| compound | space group | system | functional | median phonon group velocity (heat-carrying modes) [km/s] |
|---|---|---|---|---|
| CaTa$_2$O$_6$ | P4$_2$/mnm | at 300 K | DFT-r2SCAN | 2.9 |